DFT results

Within PBEsol, PdNi5 (Cmmm) is found to have a cell volume V (12 atoms) of 133.8 Å³.
KNaSi2O5 (P21) was studied in r2SCAN, where its unit cell volume (Z = 2) equals 268.2 Å³.